Calculated properties

| formula | space group | functional | remark | result |
|---|---|---|---|---|
| TlReO4 | P21/c | HSE | - | calculated min. direct gap 4.25 eV; calculated band gap in the presence of spin-orbit coupling 4.17 eV; calculated SOC-corrected minimum direct gap 4.17 eV |
| TaIr contact on Si(001) | - | r²SCAN with HSE06 band edges | this method failed its lab check | n-SBH 0.55 eV; p-SBH 0.57 eV |
| MgSi2B12 | No. 62 | r²SCAN | - | effective mass of holes in the b direction 0.79 mₑ; hole effective mass along the a axis 1.7 mₑ; mh* (∥ c) 7.0 mₑ |
| MnAl6Ga2 | No. 189 | PBEsol+DMFT | - | largest screened d-shell local moment in the paramagnetic phase 0.280 μ_B; instantaneous d-shell moment (maximum over sites) 1.855 μ_B; mass enhancement m*/m 1.140 |